Crystal & Symmetry & Theory & Result \\
\hline
Bi$_{14}$MoO$_{24}$ (bismuth molybdenum oxide) & I4/m, tetragonal & r²SCAN & distance between the nearest molybdenum and oxygen atoms 1.84 angstrom; distance between the nearest bismuth and oxygen atoms 2.08 angstrom \\
Li-Sc-Rh compound LiSc$_{3}$Rh$_{4}$ & R$\bar{3}$m, rhombohedral & r2SCAN with the coupling to phonons & Sommerfeld constant from r2SCAN with any spin-orbit coupling correction included 8.39 mJ/(mol K²) \\